First-principles data

With PET-OMAD-S (machine-learned potential), we obtain for RbBSe<sub>3</sub> [P2<sub>1</sub>/c] a cell volume V (20 atoms) of 530.1 Å³.